Simulation summary

With r2SCAN, we obtain for SrAg6Zn6 [#71] a width of the hyperbolic region of 0.00 eV and an average interband contribution to Im(ε) in the 800–2500 nm range of 51.
With r2SCAN, we obtain for Sr2MgPd4In3 [#115] a width of the hyperbolic region of 0.00 eV and an average interband contribution to Im(ε) in the 800–2500 nm range of 34.
With r2SCAN, we obtain for Nb14MoPd [P4/mmm] a width of the hyperbolic region of 0.00 eV and an average interband contribution to Im(ε) in the 800–2500 nm range of 49.
With r2SCAN, we obtain for CaRhIn6 [#123] a width of the hyperbolic region of 0.00 eV and an average interband contribution to Im(ε) in the 800–2500 nm range of 31.